Computed values

[DD-r2SCANH with spin-orbit coupling] Sn3WO6 (space group P1): excess of the least direct gap over the band gap by DD-r2SCANH = 0.18 eV
[DD-r2SCANH with spin-orbit coupling] defect chalcopyrite CdAl2Se4 (space group I-4): excess of the least direct gap over the band gap by DD-r2SCANH = 0.00 eV